Formula; Symmetry; Method; Remark; Result
BaYNi₁₀ intermetallic; Pmmm; DFT (r2SCAN); -; total magnetic moment per formula unit 4.35 μ_B
Y2Fe2Ga; Immm; PBEsol+SOC; another spin order may be lower; magnetic moment per formula unit 2.38 μB
Ba₂SrBi₂ intermetallic; P3̄m1; r2SCAN+rVV10; -; total magnetic moment per formula unit 0.00 μ_B
antiperovskite Mn₃InN; -; DFT (r2SCAN); -; total magnetic moment 3.5 μB/formula unit
ZnSi2O5; Cmme; r2SCAN+rVV10; -; total spin moment 0.00 μB/formula unit
nickel stannate; R3̄; r2SCAN+U+rVV10; -; magnetic moment per formula unit 0.00 μB
ScTi5Zn7; R3m; DFT-PBEsol; another spin order may be lower; total magnetic moment per formula unit 3.53 μ_B
V₃Ir₄Al₈ intermetallic; Pm3̄m; DFT (r2SCAN); -; net moment 7.48 μB/formula unit
chromium tantalate; I4₁md; hybrid DFT (HSE06); other calculations of this phase find no net moment; total moment μ_tot 3.0 μB per formula unit
ScMg11Zn; C2/m; DFT (r2SCAN); -; magnetic moment 0.00 μB per formula unit
NaCrCl3; C2221; r2SCAN+U+rVV10; -; magnetic moment per formula unit 0.00 μB
scandium aluminum nitride ScAl₅N₄; P3m1; DFT (r2SCAN); -; magnetic moment 0.00 μB per formula unit
HfZnAl₂ intermetallic; P4/mmm; DFT-PBEsol; -; total spin moment per formula unit 0.00 μB
Ba₃O(O₂)₂; I4mm; DFT (r2SCAN); -; magnetic moment 0.00 μB per formula unit
iron gallium oxide Fe₉Ga₇O₂₄; P1; r2SCAN+U; -; magnetic moment per formula unit 0.00 μB
TbFeSi; P4/nmm; DFT-PBE; 4f moments left out; magnetic moment 0.00 μB per formula unit
tellurium dioxide; Fm3̄m; r2SCAN+D4; -; magnetic moment 0.00 μB/formula unit
YMnScGaO₆; P31m; DFT (r2SCAN); the magnetic order is undecided; magnetic moment per formula unit 1.33 μB
Na2MnP2O7; P-1; r2SCAN+U; -; magnetic moment 0.00 μB per formula unit
CrB-type calcium monosilicide; -; DFT (r2SCAN); -; total magnetic moment per formula unit 0.00 μB
calcium beryllium oxide CaBeO₂; Pna2₁; DFT (r2SCAN); -; total magnetic moment 0.00 μB/formula unit
La3Ru2Ge4; C2/m; r2SCAN+rVV10; -; total spin moment 0.00 μB per formula unit
magnesium nickel platinum oxide Mg₅NiPt₂O₈; P4/mmm; r2SCAN+U; -; total magnetic moment 0.00 μB per formula unit
calcium orthostannate; P4₁22; hybrid DFT (HSE06); -; total magnetic moment 0.00 μB per formula unit
LiScZr₄Pt₄Sn₅; R3m; DFT (r2SCAN); -; total magnetic moment per formula unit 0.00 μ_B
Ag₄PbSeI₄; P3m1; DFT (r2SCAN); -; magnetic moment per formula unit 0.00 μB
Rb₂SrH₂F₂; I4/mmm; r2SCAN+rVV10; -; total magnetic moment 0.00 μB/formula unit
SrHf(BO₃)₂; P3̄1c; DFT (r2SCAN); -; magnetic moment 0.00 μB/formula unit
cobalt manganese telluride CoMnTe; Cmcm; r2SCAN+rVV10; -; magnetic moment 0.00 μB/formula unit
RbAlO2; P2/m; DFT (r2SCAN); -; net moment per formula unit 0.00 μB
sodium plutonium chloride NaPuCl₆; P3̄1m; r2SCAN+rVV10; -; total spin moment per formula unit 0.00 μB
lead bromide iodide; Pnma; r2SCAN+rVV10; -; magnetic moment per formula unit 0.00 μB